Calculated properties

GeSe2 (space group Fdd2) was studied in r²SCAN+rVV10, where its thermal expansion coefficient along the a axis at 300 K equals 11.4 ppm/K, its b-axis CTE at 300 K equals 9.2 ppm/K and its lattice thermal expansion coefficient (1/c)(dc/dT) at 300 K equals 14.4 ppm/K. In experiments on GeSe2 (amorphous), the linear thermal expansion coefficient is 16 10⁻⁶/K (300 to 500 K, glass, below Tg) and the linear thermal expansion coefficient is 15.7 10⁻⁶/K.